Computed values

r²SCAN gives tricobalt boride in Pnma an absorption of a small sphere in water (400 to 700 nm) of 14 μm²/μm³ and an absorption of a small sphere in water (700 to 1350 nm) of 4.0 μm²/μm³.
r²SCAN gives intermetallic Y$_2$Pd$_2$Sn in Cmmm an interband ε2 (3 eV) of 12 and an interband ε2 (5 eV) of 8.8.
r2SCAN+rVV10 predicts that the yttrium cobalt tin antimonide YCo$_4$Sn$_3$Sb$_9$ in R3 has a shear modulus of 53 GPa and a Young's modulus of 134 GPa.
HSE06 gives Rb₂Nd₂US₆ (rubidium neodymium uranium sulfide) in C2/m, no. 12 (remark: 4f levels left out) a calculated band gap of 2.66 eV.
r²SCAN predicts that intermetallic Co$_2$Ni$_5$Pt$_5$ in C2/m has a log moment slope with log volume of 0.60 and a hydrostatic bulk modulus of 231 GPa.
r²SCAN gives intermetallic Ca$_2$Au$_4$Zn$_3$ in Cmce a states at the Fermi level of 0.31 per eV per atom.
r²SCAN gives In$_2$Ga$_2$N$_3$As in Cm a formation energy of -0.11 eV per atom.
r²SCAN predicts that MgIn3Ga2 in C2/m has a width of hyperbolic range of 0.00 eV and a mean interband ε2 from 800 to 2500 nm of 95.